Ba4Zn3Bi8 (P-4m2) by r²SCAN+rVV10 => volume-specific absorption cross-section σ_abs/V of a small sphere in H₂O (400–700 nm) 15 μm²/μm³, volume-specific absorption cross-section σ_abs/V of a small sphere in H₂O (700–1350 nm) 10 μm²/μm³
monoclinic Cu2HfSSe2 (C2/m, no. 12), +1.2% [010] uniaxial strain by DFT (r2SCAN) => strain energy Es 0.829 meV/atom, uniaxial normal stress (compression negative) 1.146 GPa
CaAl2Se4 (I422) by DFT (r2SCAN) => average electron effective mass 0.41 m_0
monoclinic Rb2NaUSe4 (P2/m, no. 10) by r²SCAN+rVV10 shifted to the HSE06 gap => calculated offset of the absorption onset above the band gap 0.10 eV, E_onset (direct absorption, α = 10/μm) 2.53 eV, α_dir(589 nm) 1.6 per μm, maximum theoretical PV efficiency for a 0.5-micrometer-thick absorber (direct absorption only) 22.7 %
triclinic ordered In0.5Al0.5Se (P-1, no. 2) by DFT (LDA) => V/N 25.0 Å3/atom
rhombohedral Ga7NP3As3 (R3m, no. 160), under 3 GPa by DFT (r2SCAN) => volumetric change -3.222 %
monoclinic K2(SH)I (P2_1/m, no. 11) by hybrid DFT (HSE06) => calculated energy gap 4.70 eV
Hg2Sn2As3Sb (C2) by DFT-PBEsol => calculated density 6.912 g/cm³, nearest-neighbor distance averaged over all atoms 2.652 angstrom, cell parameter a 13.70 angstrom, length of lattice vector b 6.207 angstrom, cell parameter along the c axis 6.220 angstrom, cell angle beta (conventional cell) 116.5 degrees
tetragonal Ti2Mn2Ir2ZnAl (P-4m2, no. 115) by DFT (r2SCAN) => maximum sphere-projected spin moment 3.65 μ_B, E(best non-AM order) − E(best AM order) -36 meV per magnetic atom
Mg6Au2Al (Immm) by DFT (r2SCAN) => real part of the relative permittivity at 633 nm -26, absorptive part ε2 of the complex permittivity for 633 nm light 18
La2AgIn3 (Pmm2) by DFT (r2SCAN) => La 5d partial density of states at the Fermi level per eV per La atom 0.97, La 4f partial density of states at the Fermi level per eV per La atom 0.077, Ag 4d partial density of states at the Fermi level per eV per Ag atom 0.049, In 5s partial density of states at the Fermi level per eV per In atom 0.016, In 5p partial density of states at the Fermi level per eV per In atom 0.33
P6/mmm TiB2(10-12) on C2/m NbAs2(20-1) by r²SCAN+rVV10 => work of interfacial separation 3.18 J m-2, smallest cross-interface atomic separation 2.08 angstrom, contact potential difference -1.63 eV
hexagonal Ta2MnAl3 (P6_3/mmc, no. 194) by DFT (r2SCAN) => E_form -0.36 eV per atom
SrMg2Zn4 (I4/mmm) by DFT (r2SCAN) => reflectivity for light of wavelength 450 nm 75 %, reflectivity for light of wavelength 550 nm 75 %, reflectivity for light of wavelength 633 nm 73 %, reflectivity for light of wavelength 650 nm 73 %
triclinic CsMnSn3O8 (P1, no. 1) by hybrid DFT (HSE06) => calculated energy gap 2.60 eV
orthorhombic Ba3ScBi3 (Cmce, no. 64) by r²SCAN shifted to the HSE06 gap+SOC => calculated offset of the absorption onset above the band gap 0.17 eV, E_onset (direct absorption, α = 10/μm) 1.59 eV, α_dir(589 nm) 23 per μm, maximum theoretical PV efficiency for a 0.5-micrometer-thick absorber (direct absorption only) 26.7 %
hexagonal Nb2RuZn3 (P6_3/mmc, no. 194) by DFT (r2SCAN) => unscreened intraband plasma energy 2.98 eV, minimum Drude plasma frequency over polarization directions 2.83 eV, lowest plasmon excitation energy 17.34 eV, −ε1/ε2 at 633 nm 0.06, solar absorptance of an opaque sample 36 %, T_lum (film thickness 10 nm) 17 %
ordered ferroelectric Hf0.5Zr0.5O2, diffusion of interstitial Co, charge state 0, unpaired electrons: 1 by hybrid DFT (HSE06) (remark: this method missed its lab check) => Em along [1 0 0] 1.67 eV
PbZn3Se3Te (Pmm2) by DFT (r2SCAN) => lowest zone-centre optic mode frequency (negative when imaginary) 12.97 cm^-1
rhombohedral La3Pt4 (R-3, no. 148), point defect Lu_La, 1 out of 12 by hybrid DFT (HSE06) => D(E) averaged from about 0.4 eV below to about 0.4 eV above EF 0.402 states/eV per atom
VCr4Mn5 (P4/mmm) by DFT (r2SCAN) => mean atomic spin moment of vanadium including its induced spin density 2.47 μ_B
tetragonal MnAu5In (P4/mmm, no. 123) by PBEsol+DMFT => max. long-lived d moment (PM state) 3.932 μ_B, largest unscreened (instantaneous) d-shell local moment 4.003 μ_B
cubic LiCu2Ge (Fm-3m, no. 225) by r²SCAN, from the optical spectrum => intraband plasma frequency 7.70 eV
CaPdPt (Imma) by DFT (r2SCAN) => volume-specific absorption cross-section σ_abs/V of a small sphere in H₂O (400–700 nm) 21 μm²/μm³, volume-specific absorption cross-section σ_abs/V of a small sphere in H₂O (700–1350 nm) 4.5 μm²/μm³
chalcopyrite CdSiAs2 (I-42d) by DFT (r2SCAN) => E above hull 0.0 meV/atom, cohesion energy 3.07 eV per atom, calculated density 5.03 g/cm³ [measured: density = 5.12 g/cm³ (chalcopyrite, from lattice constants)]
orthorhombic Cd2ZnSe2S (Cmc2_1, no. 36) by r²SCAN+rVV10 and r²SCAN => elastic stiffness C11 89.4 GPa, elastic stiffness C12 52.8 GPa, elastic stiffness C13 43.5 GPa, elastic stiffness C22 88.4 GPa, elastic stiffness C23 43.2 GPa, elastic stiffness C33 98.9 GPa
Ti7Al6 (R-3m) by DFT (r2SCAN) => magnetic polarization J 0.021 T, spin polarization at EF -9 %
orthorhombic Na3AlTe3 (Pnma, no. 62) by hybrid DFT (HSE06) => calculated smallest direct gap 1.89 eV, calculated Eg (with SOC) 1.86 eV
monoclinic C5H4N4O (C2/c, no. 15) by r²SCAN+rVV10 => E_form 0.07 eV per atom
rhombohedral Rb2Sc(IO3)6 (R-3, no. 148) by DFT (r2SCAN) => bulk resistivity times mean free path along the axis where the product is largest 118 ×10⁻¹⁶ Ω m²
antimony (0001)/trigonal lanthanum oxide (0001) stack by r²SCAN+rVV10 => smallest cross-interface atomic separation 3.19 angstrom, interface dipole barrier 0.35 eV
tetragonal ZnMnO2 (I-42d, no. 122) by r²SCAN+U => max. phonon frequency 546 cm^-1, ωLO,max at Γ 541 cm^-1, average phonon frequency 308 cm^-1, first-moment Debye temperature 590 K, largest gap in the vibrational density of states (VDOS) 120 cm^-1, zero-point energy (ZPE) 57.2 meV/atom